r2SCAN+U predicts that Ac1 Cs2 O12 Pu3 [C2/m] has an average net Bader charge per Cs atom of 0.90 e, an average net Bader charge per Ac atom of 2.36 e, an average net Bader charge per Pu atom of 2.72 e and an average net Bader charge per O atom of -1.03 e.
r2SCAN predicts that Fe1 Ni1 Pt1 Rh2 [P2₁/m] has an average net Bader charge per Fe atom of 0.69 e, an average net Bader charge per Ni atom of 0.22 e, an average net Bader charge per Rh atom of -0.22 e and an average net Bader charge per Pt atom of -0.48 e.
r2SCAN gives potassium hydride [Fm3̄m] an average net Bader charge per K atom of 0.78 e and an average net Bader charge per H atom of -0.78 e.
r2SCAN+rVV10 predicts that C₉H₁₈N₄O₅ [P2₁] has an average net Bader charge per C atom of 0.65 e, an average net Bader charge per H atom of 0.32 e, an average net Bader charge per O atom of -1.28 e and an average net Bader charge per N atom of -1.29 e.
r2SCAN predicts that In3 N2 Sr9 [P3̄m1] has an average net Bader charge per Sr atom of 1.24 e, an average net Bader charge per In atom of -2.22 e and an average net Bader charge per N atom of -2.02 e.
r2SCAN predicts that Zr2CoN [Cmcm] has an average net Bader charge per Zr atom of 1.62 e, an average net Bader charge per Co atom of -1.27 e and an average net Bader charge per N atom of -1.97 e.
r2SCAN predicts that Ir1 Se1 Si1 [P2₁/c] has an average net Bader charge per Ir atom of -1.13 e, an average net Bader charge per Si atom of 1.64 e and an average net Bader charge per Se atom of -0.51 e.
r2SCAN+rVV10 gives Bi1 Ga1 S5 Sr2 [Cmc2₁] an average net Bader charge per Sr atom of 1.55 e, an average net Bader charge per Bi atom of 1.35 e, an average net Bader charge per Ga atom of 1.26 e and an average net Bader charge per S atom of -1.14 e.